We ran HSE06 on Bi2Ca7TeI6 (space group P-31m) and found that its total spin moment is 0.00 μB per formula unit.
When corundum-type Nb2Co4O9 is calculated with HSE06 (remark: in its own antiferromagnetic order), the magnetic moment is 0.00 μB/formula unit.
When CuCo2 (space group P4/mmm) is calculated with revPBE (remark: another spin order may be lower), the net magnetic moment is 3.60 μB per formula unit.
When AuCuAgNaS2 (space group P2/c) is calculated with HSE06, the magnetic moment per formula unit is 0.00 μB.